We ran r2SCAN+U on Ba2Co2O5 (Pnma, no. 62) and found that its max. AM spin splitting is 0.08 eV, its avg. altermagnetic splitting ΔE_avg is 0.013 eV and its energy by which the lowest altermagnetic ordering is favored over its best non-AM competitor is 112.2 meV per magnetic atom.

We ran r2SCAN+U on iron trifluoride (P6322, no. 182) and found that its max. AM spin splitting is 0.29 eV, its avg. altermagnetic splitting ΔE_avg is 0.034 eV and its energy by which the lowest altermagnetic ordering is favored over its best non-AM competitor is 37.2 meV per magnetic atom.

When MgMoO3 (Pnma) is calculated with r2SCAN+U, the max. AM spin splitting is 0.08 eV, the avg. altermagnetic splitting ΔE_avg is 0.011 eV and the energy by which the lowest altermagnetic ordering is favored over its best non-AM competitor is 4.7 meV per magnetic atom.